Computed values

compound  space group  method  remark  result
La3ScAs4  C2/m  r2SCAN+rVV10  -  magnetic moment 0.00 μB per formula unit
Sc<sub>2</sub>B<sub>2</sub>O  Amm2  r2SCAN meta-GGA  the magnetic order is undecided  M<sub>tot</sub> 0.51 μB per formula unit
VTlF3  Pm-3m  PBEsol+SOC  -  total spin moment per formula unit 0.00 μB
KAlGeO<sub>4</sub>  P2<sub>1</sub>  r2SCAN meta-GGA  -  net magnetic moment 0.00 μB per formula unit
Sc<sub>4</sub>Zr<sub>11</sub>GeS<sub>30</sub>  C2/m  r2SCAN meta-GGA  -  total spin moment per formula unit 0.00 μB
PbBi2S4  R-3m  r2SCAN+rVV10  -  magnetic moment per formula unit 0.00 μB
YTiCu<sub>2</sub>  P4/mmm  DFT (PBEsol)  another spin order may be lower  magnetic moment per formula unit 0.60 μB
Sr3CoSi2O8  C2/c  PBE+U  another spin order may be lower  net magnetic moment 3.00 μB per formula unit
MoCo<sub>2</sub>Al  P4/mmm  PW91  doubtful  magnetic moment per formula unit 0.38 μB
VCoB<sub>3</sub>  Cmcm  DFT (PBEsol)  -  net magnetic moment 0.00 μB/formula unit
Hf<sub>2</sub>FeSi  Cmcm  TM  -  total spin moment 0.51 μB/formula unit
Cu<sub>3</sub>Tl<sub>2</sub>Sn  P6/mmm  r2SCAN meta-GGA  -  total spin moment per formula unit 0.00 μB
Sr<sub>3</sub>Fe<sub>2</sub>RhO<sub>9</sub>  P4/mmm  r2SCAN meta-GGA  -  total magnetic moment 9.52 μB per formula unit
Mg<sub>2</sub>Co<sub>3</sub>Ga  R-3m  AM05  -  net magnetic moment 3.74 μB/formula unit
Mg<sub>5</sub>TeO<sub>6</sub>(TeO<sub>3</sub>)<sub>2</sub>  R3  r2SCAN+rVV10  -  net magnetic moment 0.00 μB/formula unit
Mg<sub>3</sub>TaO<sub>5</sub>  P3  r2SCAN meta-GGA  -  total spin moment 0.00 μB per formula unit